Simulation summary

Within r2SCAN, K3Mg2F7 (I4/mmm) (-3% biaxial strain in the (001) plane) is found to have an out-of-plane strain normal to (001) of 1.874 %.